Simulation summary

| compound | symmetry | method | result |
|---|---|---|---|
| Mn2FeCrO6 | R3 | DFT (r2SCAN) | unit cell volume (hexagonal axes, 30 atoms) 295.5 Å³ |
| AgMg2GaS4 | Pmn21 | DFT (r2SCAN) | cell volume 354.2 Å³; number of formula units Z 2 |
| Rb2LiHgCl5 | Cmc2_1 | r2SCAN+rVV10 | volume of the conventional unit cell 994.3 Å³; number of atoms in the cell 36; volume per atom 27.62 Å³ |
| Y4Hf3SnO14 | R-3m | TPSS | cell volume (hexagonal axes, Z = 3) 860.7 Å³ |
| ScCoGa5 | P4/mmm | DFT (PBE) | unit cell volume (7 atoms) 114.3 Å³; volume per atom 16.33 Å³ |
| Hf3BN2 | Cmcm | DFT (PBEsol) | volume of the unit cell (24 atoms) 283.9 Å³ |
| bromine mononitrate | P2_12_12_1 | r2SCAN+rVV10 | volume of the conventional unit cell (20 atoms) 306.2 Å³; volume per atom 15.31 Å³ |
| Ga2In2N3As | Cm | DFT (PBEsol) | cell volume 253.6 Å³; number of formula units Z 2; volume per atom 15.85 Å³ |
| BaCd2O3 | Immm | hybrid DFT (HSE06) | unit cell volume 192.2 Å³; number of atoms in the cell 12; volume per atom 16.02 Å³ |
| Pd2CoNiGe2 | P-6m2 | PET-OMat-S (machine-learned potential) | cell volume (Z = 1) 80.78 Å³ |
| LiPa2Pt3 | C2/m | DFT (r2SCAN) | cell volume 233.2 Å³; number of atoms in the cell 12 |
| BaZnSbH | P3m1 | hybrid DFT (HSE06) | unit cell volume (4 atoms) 94.29 Å³; volume per atom 23.57 Å³ |